Q: What does r²SCAN+rVV10 give for Rb2Mg3SnAs4 [Cm]?
A: The average Rb Bader charge is 0.76 e, the average Mg Bader charge is 1.59 e, the average Sn Bader charge is 0.70 e and the average As Bader charge is -1.74 e.

Task: estimate the r²SCAN result for LiCoS2 [P-3m1].
Answer: distance to the convex hull 0.0 meV/atom, energy of cohesion 3.95 eV atom⁻¹ and density 3.81 g/cc